{"compound": "tetragonal IrLa2O2P2Zr", "space_group": "P-4m2, tetragonal", "method": "DFT-r2SCAN", "La-site Vzz [×10²¹ V/m²]": 4.18, "La-site field-gradient asymmetry parameter": 0.65, "magnitude of e²qQ/h at the La site [MHz]": 20.8, "maximum lanthanum nuclear quadrupole resonance (NQR) frequency [MHz]": 4.27, "Zr-site Vzz [×10²¹ V/m²]": 10.0, "Zr-site field-gradient asymmetry parameter": 0.00}
{"compound": "triclinic C12H14Cl4N2O2U", "space_group": "P-1, triclinic", "method": "r²SCAN+rVV10", "N-site Vzz [×10²¹ V/m²]": 1.68, "N-site field-gradient asymmetry parameter": 0.73, "magnitude of e²qQ/h at the N site [MHz]": 0.832, "maximum nitrogen nuclear quadrupole resonance (NQR) frequency [MHz]": 0.776, "U-site Vzz [×10²¹ V/m²]": 74.3, "U-site field-gradient asymmetry parameter": 0.16}
{"compound": "YSc2MgO", "space_group": "P4/mmm", "method": "DFT-r2SCAN", "Mg-site Vzz [×10²¹ V/m²]": 0.13, "Mg-site field-gradient asymmetry parameter": 0.00, "magnitude of e²qQ/h at the Mg site [MHz]": 0.626, "maximum magnesium nuclear quadrupole resonance (NQR) frequency [MHz]": 0.188, "O-site Vzz [×10²¹ V/m²]": -0.82, "O-site field-gradient asymmetry parameter": 0.00}
{"compound": "Sr2NiZn2P3", "space_group": "P63/mmc", "method": "DFT-r2SCAN", "Sr-site Vzz [×10²¹ V/m²]": -3.27, "Sr-site field-gradient asymmetry parameter": 0.00, "magnitude of e²qQ/h at the Sr site [MHz]": 24.1, "maximum strontium nuclear quadrupole resonance (NQR) frequency [MHz]": 4.01, "Zn-site Vzz [×10²¹ V/m²]": 2.15, "Zn-site field-gradient asymmetry parameter": 0.00}